Simulation summary

compound	space group	functional	result
CdZnTe$_{2}$	P3m1, #156	PBE+D3(BJ)	cell volume V 124.3 Å³; number of formula units Z 1
Sc$_{2}$Ir$_{4}$SnGe	P4/nmm, #129	HSE	volume of the conventional unit cell 251.0 Å³; number of formula units Z 2
Ti$_{3}$Al$_{5}$	Fmm2, #42	OFR2	unit cell volume 514.8 Å³; number of atoms in the cell 32; volume per atom 16.09 Å³
Zr$_{2}$GeSiO$_{8}$	P3m1, #156	GGA-PBEsol	volume of the conventional unit cell 286.1 Å³; number of atoms in the cell 12
Sr2YTaF12	C222	LDA	cell volume 427.3 Å³; number of formula units Z 2; volume per atom 13.35 Å³
BeZn2Te3	Imm2	GGA-PBEsol	unit cell volume (12 atoms) 309.7 Å³
Zr$_{2}$PdMn$_{3}$Al$_{2}$	P3m1, #156	HSE	volume of the conventional unit cell (Z = 1) 143.9 Å³
UPdSb	P63mc	r²SCAN	unit-cell volume 141.2 Å³; number of formula units Z 2; volume per atom 23.54 Å³